DFT results

compound & symmetry & functional & result \\
\hline
CuTa$_{2}$O$_{6}$ & Cmmm, No. 65 & PBEsol & unit cell volume (36 atoms) 409.0 Å³ \\
BaCdF$_{4}$ & Cmc2$_{1}$, No. 36 & r2SCAN & volume of the conventional unit cell 410.6 Å³; number of formula units Z 4 \\
LiPdAl$_{2}$ & Fm$\bar{3}$m, No. 225 & optB88-vdW & unit-cell volume (Z = 4) 233.1 Å³ \\
GaAl$_{3}$P$_{2}$As$_{2}$ & C2, No. 5 & BEEF-vdW & unit cell volume 712.9 Å³; number of formula units Z 4 \\
TiAlSi & P$\bar{6}$2m, No. 189 & PET-OMAD-S (machine-learned potential) & conventional cell volume 133.1 Å³; number of atoms in the cell 9 \\
RuCo$_{2}$PtSi$_{8}$ & R3m, No. 160 & SevenNet-0 (machine-learned potential) & unit cell volume (hexagonal axes, 36 atoms) 510.9 Å³ \\
Sr$_{2}$NiAgAl$_{4}$ & Pm, No. 6 & PBEsol & conventional cell volume 173.3 Å³; number of atoms in the cell 8 \\
YFe$_{2}$Al$_{3}$ & P6/mmm, No. 191 & PBE & unit cell volume (18 atoms) 293.2 Å³ \\
Ti$_{3}$MoCoAl$_{5}$ & P4mm, No. 99 & PBEsol & unit-cell volume (Z = 1) 146.7 Å³ \\
SnGe$_{2}$S$_{4}$Te$_{2}$ & Cm, No. 8 & rVV10 & unit cell volume 446.7 Å³; number of formula units Z 2 \\
Co$_{2}$Pd$_{2}$SiGe & P3m1, No. 156 & PBE & volume of the conventional unit cell (6 atoms) 81.65 Å³; volume per atom 13.61 Å³ \\
SnGeS$_{4}$ & P$\bar{3}$m1, No. 164 & rev-vdW-DF2 & cell volume (6 atoms) 128.3 Å³ \\